Simulation summary

Y2Ag3CrF12 (P3) by PBE+U (remark: another spin order may be lower) → magnetic moment per formula unit 3.01 μB
antiperovskite Mn4N (Pm-3m) by HSE06 → magnetic moment per formula unit 15.32 μB
Li2FeI4 (P-42m) by r2SCAN → magnetic moment per formula unit 0.00 μB
YCoSn2 (Cmcm) by r2SCAN → magnetic moment per formula unit 0.00 μB
TiAlO3 (R-3) by r2SCAN+D3(BJ)-ATM (remark: other calculations of this phase find no net moment) → magnetic moment per formula unit 1.0 μB
KTiSSe (Pmm2) by HSE06 (remark: another spin order may be lower) → magnetic moment per formula unit 1.0 μB
Nd3BeAlS7 (P6_3mc) by r2SCAN (remark: 4f moments left out) → magnetic moment per formula unit 0.00 μB
YB2C4 (Pm) by r2SCAN → magnetic moment per formula unit 0.00 μB
Ti4TaCo5 (P4/mmm) by MS-B86bl → magnetic moment per formula unit 4.43 μB
SbNOF8 (P1) by r2SCAN → magnetic moment per formula unit 0.00 μB
RbVMnO6 (Imma) by RPBE (remark: another spin order may be lower) → magnetic moment per formula unit 1.00 μB
Co5Ga4Ge (P4/mmm) by r2SCAN → magnetic moment per formula unit 1.14 μB
SrV2Al2O7 (P1) by PBE+U (remark: another spin order may be lower) → magnetic moment per formula unit 4.00 μB
Fe3Co4Ga (P4/mmm) by HSE06 → magnetic moment per formula unit 15.07 μB
K2SrCr2O8 (R-3m) by r2SCAN+rVV10 → magnetic moment per formula unit 0.00 μB
NbCo2P (Pnma) by r2SCAN → magnetic moment per formula unit 0.00 μB